C3Sc4 (I-43d)
functional: PBEsol, with the gap widened to HSE06's
electronic part of the relative permittivity after widening the bandgap to that of HSE06: 16.6
static permittivity εs (HSE06-corrected band gap): 57.5

Cs5Se5U (C2/m)
functional: r²SCAN+rVV10
occupied Se 4p band center relative to the valence band maximum: -1.21 eV